Calculated properties

Crystal & Symmetry & Theory & Unit cell volume [Å³] & Number of formula units Z \\
\hline
Ru12Al2Ga & I4/m & DFT-PBEsol & 404.9 & 2 \\